Calculated properties

palladium(001) bonded to rock salt-type strontium oxide (110) | r2SCAN+rVV10 (remark: this method failed a lab check: a work of adhesion's change between two substrates) | interfacial work of separation: 1.57 J m⁻² | adhesion energy W<sub>ad</sub> (capped at twice the metal's surface energy): 1.57 J m⁻² | Young's contact angle: 104 degrees
Cmcm barium zinc oxysulfide (110) with a R-3m nickel chloride (0001) overlayer | r2SCAN+rVV10 | interfacial work of separation: 0.34 J m⁻² | shortest interatomic distance across the interface: 2.49 Å | interface dipole barrier: 0.10 eV
Pnma strontium yttrium oxide (100) with a P4<sub>2</sub>/mnm tantalum dioxide (110) overlayer | r2SCAN+rVV10 (remark: this method failed a lab check: work of separation) | interfacial work of separation: 1.18 J m⁻²
F-43m zinc sulfide (111)A with a R-3m cadmium chloride (0001) overlayer | r2SCAN+rVV10 | interfacial work of separation: 0.297 J m⁻² | shortest interatomic distance across the interface: 2.98 Å | interface dipole barrier: -0.483 eV
P2<sub>1</sub>/c lanthanum oxyorthosilicate (10-1) with a P-3m1 lanthanum oxysulfide (01-11) overlayer | r2SCAN+rVV10 | interfacial work of separation: 0.868 J m⁻² | shortest interatomic distance across the interface: 2.49 Å | interface dipole barrier: -0.122 eV
R-3m KPrO<sub>2</sub>(0001) with an I4<sub>1</sub>/amd tin(100) overlayer | r2SCAN+rVV10 (remark: this method failed a lab check: work of separation) | interfacial work of separation: 0.283 J m⁻²
P6<sub>3</sub>mc indium nitride (0001)A with a P-3m1 tin disulfide (0001) overlayer | r2SCAN+rVV10 | interfacial work of separation: 1.06 J m⁻² | shortest interatomic distance across the interface: 1.57 Å
Pmmn CuTe(001) on I41/amd NbBO4(100) | r2SCAN+rVV10 (remark: this method failed a lab check: work of separation) | interfacial work of separation: 0.346 J m⁻²
P2<sub>1</sub>/m zirconium tritelluride (001) with a P6<sub>3</sub>/mmc niobium diselenide (0001) overlayer | r2SCAN+rVV10 | interfacial work of separation: 0.38 J m⁻² | shortest interatomic distance across the interface: 3.70 Å | junction contact potential: 0.83 eV
rhodium(111) bonded to pseudobrookite-type tantalum(V) nitride (110) | r2SCAN+rVV10 (remark: this method failed its lab check) | interfacial work of separation: 2.24 J m⁻² | adhesion energy W<sub>ad</sub> (capped at twice the metal's surface energy): 2.24 J m⁻² | Young's contact angle: 99 degrees
Fm-3m barium fluoride (111) with a P6<sub>3</sub>mc magnesium telluride (10-10) overlayer | r2SCAN+rVV10 | interfacial work of separation: 0.798 J m⁻² | shortest interatomic distance across the interface: 1.90 Å | interface dipole barrier: 1.43 eV
I4<sub>1</sub>/a calcium tungstate (001) with a P4/nmm tungsten trioxide (001) overlayer | r2SCAN+rVV10 | interfacial work of separation: 0.525 J m⁻² | shortest interatomic distance across the interface: 2.36 Å | interface dipole barrier: -0.655 eV
P-6m2 tungsten carbide (10-11) with a Cmcm Fe<sub>3</sub>Al<sub>2</sub>Si<sub>4</sub>(010) overlayer, coincidence cell 3 | r2SCAN+rVV10 | interfacial work of separation: 4.35 J m⁻² | shortest interatomic distance across the interface: 2.00 Å | junction contact potential: -0.235 eV
Pnma yttrium fluoride (101) with a R-3m Pt<sub>3</sub>Te<sub>4</sub>(0001) overlayer | r2SCAN+rVV10 (remark: this method failed a lab check: work of separation) | interfacial work of separation: 0.33 J m⁻²
F-43m aluminum phosphide (111)A with a F-43m aluminum arsenide (111)B overlayer, coincidence cell 4 | r2SCAN+rVV10 | interfacial work of separation: 2.98 J m⁻² | shortest interatomic distance across the interface: 2.35 Å | interface dipole potential step: 0.50 eV
I-42d copper indium diselenide (101) with a Pbcm lead(II) oxide (100) overlayer | r2SCAN+rVV10 | interfacial work of separation: 0.234 J m⁻² | shortest interatomic distance across the interface: 3.37 Å | interface dipole barrier: -0.0809 eV
P42/mnm MgF2(101) on Pnma BaCO3(100) | r2SCAN+rVV10 | interfacial work of separation: 0.833 J m⁻² | shortest interatomic distance across the interface: 2.04 Å | interface dipole barrier: 1.17 eV
Fm-3m actinium dihydride (111) with a P6<sub>3</sub>/mmc Mo<sub>2</sub>GaC(0001) overlayer | r2SCAN+rVV10 | interfacial work of separation: 2.58 J m⁻² | shortest interatomic distance across the interface: 1.83 Å | junction contact potential: 2.33 eV
Cmcm aluminum titanate (010) with a Fd-3m PrPt<sub>2</sub>(111) overlayer | r2SCAN+rVV10 (remark: this method failed a lab check: work of separation) | interfacial work of separation: 1.49 J m⁻²
P63/mmc Ru(0001) on P63/mmc Sc2O2S(0001) | r2SCAN+rVV10 (remark: this method failed a lab check: work of separation) | interfacial work of separation: 1.23 J m⁻²
Fd-3m YIr<sub>2</sub>(110) with a Pnma platinum silicide (101) overlayer, coincidence cell 2 | r2SCAN+rVV10 | interfacial work of separation: 4.16 J m⁻² | shortest interatomic distance across the interface: 2.33 Å | junction contact potential: 0.545 eV
I-4 trinickel phosphide (110) with an Im-3m molybdenum(110) overlayer | r2SCAN+rVV10 | interfacial work of separation: 4.03 J m⁻² | shortest interatomic distance across the interface: 2.38 Å | junction contact potential: -0.09 eV
P6<sub>3</sub>mc gallium nitride (0001)A with a P-3m1 tin disulfide (0001) overlayer | r2SCAN+rVV10 | interfacial work of separation: 1.26 J m⁻² | shortest interatomic distance across the interface: 1.66 Å | interface dipole barrier: 0.42 eV
P4/nmm tin monoxide (001) with a P4/nmm bismuth oxyiodide (001) overlayer | r2SCAN+rVV10 | interfacial work of separation: 0.308 J m⁻² | shortest interatomic distance across the interface: 4.16 Å | interface dipole barrier: -0.193 eV
P4/mbm Ta<sub>3</sub>B<sub>2</sub>(100) with a Fm-3m hafnium nitride (100) overlayer | r2SCAN+rVV10 | interfacial work of separation: 4.05 J m⁻² | shortest interatomic distance across the interface: 2.21 Å | junction contact potential: -2.06 eV
P3<sub>1</sub>21 tellurium(10-10) with a R-3m cesium oxide (0001) overlayer | r2SCAN+rVV10 | interfacial work of separation: 0.360 J m⁻² | shortest interatomic distance across the interface: 3.70 Å | interface dipole barrier: -2.42 eV
Os(0001) on VC(001) (rock salt structure) | r2SCAN+rVV10 | interfacial work of separation: 3.27 J m⁻² | adhesion energy W<sub>ad</sub> (capped at twice the metal's surface energy): 3.27 J m⁻² | Young's contact angle: 95.9 degrees | interfacial distance: 1.62 Å
Fm-3m calcium sulfide (100) with a Pm-3m HoRh(110) overlayer | r2SCAN+rVV10 (remark: this method failed a lab check: work of separation) | interfacial work of separation: 0.909 J m⁻²
Fm-3m platinum(111) with a P6/mmm LaZn<sub>5</sub>(0001) overlayer | r2SCAN+rVV10 | interfacial work of separation: 4.44 J m⁻² | shortest interatomic distance across the interface: 2.54 Å | junction contact potential: -1.40 eV
platinum(111) bonded to gallium oxide (11−20) (corundum type) | r2SCAN+rVV10 (remark: this method failed a lab check: a work of adhesion's change between two substrates) | interfacial work of separation: 1.44 J m⁻² | adhesion energy W<sub>ad</sub> (capped at twice the metal's surface energy): 1.44 J m⁻² | Young's contact angle: 108 degrees
P4<sub>2</sub>/mnm germanium dioxide (110) with a Pm-3m nickel monoaluminide (110) overlayer | r2SCAN+rVV10 (remark: this method failed a lab check: work of separation) | interfacial work of separation: 1.45 J m⁻²
P-6m2 tungsten mononitride (0001) with a P6<sub>3</sub>/mmc neodymium(0001) overlayer | r2SCAN+rVV10 | interfacial work of separation: 4.82 J m⁻² | shortest interatomic distance across the interface: 2.27 Å | junction contact potential: -3.80 eV